Simulation summary

Within PBEsol+DMFT, tantalum niobium carbide (TaNb$_{2}$C) (space group Cmmm) is found to have an electronic specific-heat coefficient γ of 5.620 mJ/(mol K²).
Within DFT-r2SCAN, ScZr5 (space group P-62m) is found to have an energy above the convex hull of 13 meV per atom, a crystal binding energy relative to isolated atoms of 5.42 eV/atom, a density of states at the Fermi level of 0.64 per eV per atom, a band-structure Sommerfeld coefficient γ$_{band}$ of 9.00 mJ/(mol K²) and a theoretical density of 5.89 g cm⁻³.
Within PBEsol+DMFT, TiPt$_{4}$Al intermetallic (space group Cmmm) (+2% biaxial strain in the (001) plane) is found to have an electronic specific-heat coefficient γ of 6.264 mJ/(mol K²).
Within r2SCAN, harmonic, nickel gallium silicide (NiGaSi) (space group F$\bar{4}$3m) (element: Ni) is found to have an upper-to-lower edge frequency ratio of the lowest phonon band gap (r2SCAN, 1 if no gap) of 1.13, a r2SCAN zero-point vibrational energy of 40.3 meV per atom, a lattice vibrational entropy (r2SCAN, T = 298 K) of 81.6 J/(mol K), a mean vibration frequency of nickel atoms with the r²SCAN meta-GGA of 209 cm-1, a mean force constant of Ni (r2SCAN) of 171 N/m and a 1D u$_{rms}$(Ni) at 0 K (r2SCAN) of 0.0411 angstrom.
LaNi$_{5}$Al$_{7}$ intermetallic (space group Imm2) was studied in DFT-r2SCAN, where its energy above the convex hull equals 112 meV per atom, its crystal binding energy relative to isolated atoms equals 4.57 eV/atom, its density of states at the Fermi level equals 0.35 per eV per atom, its band-structure Sommerfeld coefficient γ$_{band}$ equals 10.7 mJ/(mol K²) and its theoretical density equals 5.55 g cm⁻³.
AmV$_{2}$(P$_{2}$O$_{7}$)$_{2}$ (space group P$\bar{1}$) was studied in r2SCAN+U, where its energy above the convex hull equals 20 meV per atom, its density of states at the Fermi level equals 0.29 per eV per atom, its band-structure Sommerfeld coefficient γ$_{band}$ equals 14.3 mJ/(mol K²), its theoretical density equals 4.47 g cm⁻³ and its DFT+SOC formation energy equals -2.649 eV/atom.
AgInSnTe4 (space group I-4) was studied in r2SCAN+rVV10, where its isochoric heat capacity C$_{V}$ at T = 50 K equals 93.8 J/(mol K), its isochoric heat capacity C$_{V}$ at T = 100 K equals 141.4 J/(mol K), its isochoric heat capacity C$_{V}$ at T = 200 K equals 165.2 J/(mol K), its isochoric heat capacity C$_{V}$ at T = 298 K equals 170.1 J/(mol K), its isochoric heat capacity C$_{V}$ at T = 600 K equals 173.6 J/(mol K) and its isochoric heat capacity C$_{V}$ at T = 1000 K equals 174.3 J/(mol K).
magnesium hafnium boride (MgHfB$_{4}$) (space group Immm) was studied in DFT-r2SCAN, where its energy above the convex hull equals 55 meV per atom, its crystal binding energy relative to isolated atoms equals 6.04 eV/atom, its density of states at the Fermi level equals 0.19 per eV per atom, its band-structure Sommerfeld coefficient γ$_{band}$ equals 2.76 mJ/(mol K²), its theoretical density equals 6.96 g cm⁻³ and its DFT+SOC formation energy equals -0.571 eV/atom.
Mn$_{2}$Ni$_{3}$Ir$_{3}$ intermetallic (space group Pmmm) was studied in DFT-r2SCAN, where its energy above the convex hull equals 65 meV per atom, its crystal binding energy relative to isolated atoms equals 5.40 eV/atom, its density of states at the Fermi level equals 0.86 per eV per atom, its band-structure Sommerfeld coefficient γ$_{band}$ equals 16.24 mJ/(mol K²), its theoretical density equals 14.26 g cm⁻³ and its DFT+SOC formation energy equals -0.184 eV/atom.
Within DFT-r2SCAN, TaAu$_{4}$Zn$_{5}$ intermetallic (space group P4/mmm) is found to have an energy above the convex hull of 46 meV per atom, a crystal binding energy relative to isolated atoms of 3.07 eV/atom, a density of states at the Fermi level of 0.28 per eV per atom, a band-structure Sommerfeld coefficient γ$_{band}$ of 6.6 mJ/(mol K²), a theoretical density of 13.75 g cm⁻³ and a DFT+SOC formation energy of -0.176 eV/atom.
Within DFT-r2SCAN, ScHfAl intermetallic (space group I4mm) is found to have an energy above the convex hull of 73 meV per atom, a crystal binding energy relative to isolated atoms of 4.95 eV/atom, a density of states at the Fermi level of 0.69 per eV per atom, a band-structure Sommerfeld coefficient γ$_{band}$ of 4.89 mJ/(mol K²), a theoretical density of 6.78 g cm⁻³ and a DFT+SOC formation energy of -0.290 eV/atom.
Within PBEsol+DMFT, molybdenum gallium carbide (Mo$_{2}$Ga$_{2}$C) (space group P6$_{3}$/mmc) is found to have an electronic specific-heat coefficient γ of 4.860 mJ/(mol K²).
Pd$_{3}$PtSn intermetallic (space group Pnma) was studied in DFT-r2SCAN, where its energy above the convex hull equals 15 meV per atom, its crystal binding energy relative to isolated atoms equals 4.64 eV/atom, its density of states at the Fermi level equals 0.38 per eV per atom, its band-structure Sommerfeld coefficient γ$_{band}$ equals 4.50 mJ/(mol K²), its theoretical density equals 13.27 g cm⁻³ and its DFT+SOC formation energy equals -0.379 eV/atom.
Ti$_{3}$MoSn$_{2}$ intermetallic (space group Cmmm) was studied in DFT-r2SCAN, where its energy above the convex hull equals 62 meV per atom, its crystal binding energy relative to isolated atoms equals 4.68 eV/atom, its density of states at the Fermi level equals 0.55 per eV per atom, its band-structure Sommerfeld coefficient γ$_{band}$ equals 7.80 mJ/(mol K²), its theoretical density equals 7.44 g cm⁻³ and its DFT+SOC formation energy equals -0.309 eV/atom.
Within PBEsol+DMFT, D019 MoIr$_{3}$ is found to have an electronic specific-heat coefficient γ of 6.060 mJ/(mol K²).
La$_{6}$AsP$_{3}$S$_{2}$ (space group C2/m) was studied in r2SCAN+rVV10, where its energy above the convex hull equals 6 meV per atom, its crystal binding energy relative to isolated atoms equals 5.85 eV/atom, its density of states at the Fermi level equals 0.31 per eV per atom, its band-structure Sommerfeld coefficient γ$_{band}$ equals 8.6 mJ/(mol K²) and its theoretical density equals 5.43 g cm⁻³.